crystal, theory, remark, result
"tetragonal CuAlS2(101)/tetragonal CuGaS2(101) interface, coincidence cell 2", r²SCAN+rVV10 with dielectric-dependent hybrid r²SCAN band edges, not checked against measurements, valence offset (film less substrate) -0.40 eV; conduction offset (film less substrate) 0.75 eV
hexagonal perovskite Ba5Nb4O15(0001)/cubic Si(111) interface, r²SCAN+rVV10 with HSE06 band edges, -, valence offset (film less substrate) -1.74 eV; conduction offset (film less substrate) 1.24 eV
Pmc21 AlGaN2(100) [wurtzite (11-20)] on Fd-3m Si(110), r²SCAN+rVV10 with HSE06 band edges, -, valence offset (film less substrate) -2.11 eV; conduction offset (film less substrate) 1.16 eV
cubic ZnTe(110)/tetragonal InGaSb2(112) [zincblende (110)] interface, r²SCAN+rVV10 with dielectric-dependent hybrid r²SCAN band edges, not checked against measurements, valence offset (film less substrate) -0.89 eV; conduction offset (film less substrate) 1.35 eV
P-4m2 InGaP2(100) [zincblende (110)] on P-3m1 Mg3Sb2(0001), r²SCAN+rVV10 with HSE06 band edges, -, valence offset (film less substrate) -0.480 eV; conduction offset (film less substrate) 0.782 eV
tetragonal Pb2ZrTiO6(100) [perovskite (110)]/orthorhombic Ag2SO4(011) interface, r²SCAN+rVV10 with HSE06 band edges, -, valence offset (film less substrate) 0.99 eV
"I4/mmm Rb2HgO2(110) on P42/mnm TiO2(100), fit 2", r²SCAN+rVV10 with HSE06 band edges, -, valence offset (film less substrate) 2.19 eV; conduction offset (film less substrate) 2.21 eV
R-3m KPrS2(0001) on I41/amd TbVO4(100), r²SCAN+rVV10 with HSE06 band edges, 4f levels left out, valence offset (film less substrate) 3.74 eV; conduction offset (film less substrate) 2.36 eV
"M-fergusonite PrNbO4(22-1)/cubic AlAs(111)B interface, coincidence cell 2", r²SCAN+rVV10 with HSE06 band edges, 4f levels left out, valence offset (film less substrate) -3.55 eV; conduction offset (film less substrate) -0.294 eV
α-CaF2(110)/tetragonal AgGaS2(110) interface, r²SCAN+rVV10 with HSE06 band edges, -, valence offset (film less substrate) -4.19 eV; conduction offset (film less substrate) 3.04 eV
P21/c La2SiO5(10-1) on P-3m1 HfS2(0001), r²SCAN+rVV10 with HSE06 band edges, -, valence offset (film less substrate) -0.16 eV; conduction offset (film less substrate) 4.24 eV
wurtzite-stannite Cu2HgSiSe4(110)/tetragonal Bi2O2Se(112) interface, r²SCAN+rVV10 with HSE06 band edges, -, valence offset (film less substrate) 0.50 eV
monoclinic GeS2(001)/trigonal Se(10-10) interface, r²SCAN+rVV10 with HSE06 band edges, -, valence offset (film less substrate) -1.74 eV; conduction offset (film less substrate) 0.14 eV
tetragonal Si3Ge(112) [diamond structure (110)]/cubic ZnS(110) interface, r²SCAN+rVV10, not checked against measurements, valence offset (film less substrate) 1.77 eV
rhombohedral Al4C3(0001)/rhombohedral InSe(0001) interface, r²SCAN+rVV10 with HSE06 band edges, -, valence offset (film less substrate) 0.24 eV; conduction offset (film less substrate) 1.26 eV
Fm-3m Ar(111) on P21 Te2O5(001), r²SCAN+rVV10 with HSE06 band edges, -, valence offset (film less substrate) -2.73 eV; conduction offset (film less substrate) 4.35 eV
P212121 GeF2(100) on R-3c CaCO3(10-14), r²SCAN+rVV10 with HSE06 band edges, -, valence offset (film less substrate) 0.55 eV; conduction offset (film less substrate) -1.44 eV
orthorhombic Ba2In2O5(100)/orthorhombic CaBr2(010) interface, r²SCAN+rVV10 with HSE06 band edges, -, valence offset (film less substrate) 0.87 eV; conduction offset (film less substrate) -2.84 eV
P21/c La2Si2O7(001) on P63mc BeO(10-10), r²SCAN+rVV10 with HSE06 band edges, -, valence offset (film less substrate) -0.07 eV; conduction offset (film less substrate) -2.71 eV
F-43m InSb(110) on F-43m ZnS(110), r²SCAN+rVV10 with HSE06 band edges, -, valence offset (film less substrate) 1.90 eV; conduction offset (film less substrate) -1.41 eV
cubic CdS(100)/tetragonal AgGaS2(101) interface, r²SCAN+rVV10 with HSE06 band edges, -, valence offset (film less substrate) -0.224 eV; conduction offset (film less substrate) -0.384 eV
"I-42d AgInS2(110) on P-4m2 InGaP2(112) [zincblende (110)], fit 2", DFT-HSE06, not checked against measurements, valence offset (film less substrate) -0.48 eV; conduction offset (film less substrate) -0.82 eV
B3 AlSb(110)/chalcopyrite AgAlTe2(110) interface, DFT-HSE06, not checked against measurements, valence offset (film less substrate) 0.51 eV; conduction offset (film less substrate) 0.10 eV
orthorhombic MgB7(011)/monoclinic TaON(100) interface, r²SCAN+rVV10 with HSE06 band edges, -, valence offset (film less substrate) 1.83 eV; conduction offset (film less substrate) 0.905 eV